First-principles data

Within DFT-r2SCAN, PdAuO2 (P63/mmc) is found to have an ε<sub>1</sub> at 633 nm of 7.7 and an imaginary dielectric function ε<sub>2</sub>(633 nm) of 5.2. orthorhombic magnesium ruthenium rhodium arsenide Mg<sub>2</sub>RuRhAs<sub>2</sub> (Ibam) was studied in DFT-r2SCAN, where its ε<sub>1</sub> at 633 nm equals 6.2 and its imaginary dielectric function ε<sub>2</sub>(633 nm) equals 11. Within DFT-r2SCAN, monoclinic intermetallic Cu<sub>3</sub>Au<sub>2</sub>Be<sub>2</sub> (C2/m) is found to have an ε<sub>1</sub> at 633 nm of -16 and an imaginary dielectric function ε<sub>2</sub>(633 nm) of 14. Within DFT-r2SCAN, orthorhombic intermetallic CaLa<sub>2</sub>Au<sub>3</sub> (Cmmm) is found to have an ε<sub>1</sub> at 633 nm of -7.2 and an imaginary dielectric function ε<sub>2</sub>(633 nm) of 13.